First-principles data

crystal & space group & system & functional & κ$_L$ along the highest-κ$_L$ direction (BTE, HSE06, 300 K) [W m⁻¹ K⁻¹] & average isotopically pure lattice thermal conductivity at room temperature (BTE, HSE06) [W m⁻¹ K⁻¹] & fraction of the scattering of heat-carrying phonons arising from four-phonon (4ph) processes in an HSE06 Boltzmann transport calculation at room temperature [%] & MFP below which phonons contribute 50% of κ$_{lat}$ at room temperature (HSE06, BTE) [nm] & aa component of the lattice thermal conductivity tensor at room temperature (phonon Boltzmann equation, DFT-HSE06) [W m⁻¹ K⁻¹] & HSE06-BTE κ$_l$ ∥ b at room temperature [W m⁻¹ K⁻¹] & experimental value \\
\hline
magnesia & Fm$\bar{3}$m, No. 225 & temperature: 300 & HSE06 & 54.22 & 60.91 & 10.7 & 41.1 & 54.22 & 54.22 & thermal conductivity = 37.7 W/(m K) (cubic, 311 K) \\